Calculated properties

We ran LDA on ScSnTe (space group P4/nmm) and found that its average DOS within approximately ±0.2 eV of the Fermi level is 0.491 states/eV per atom.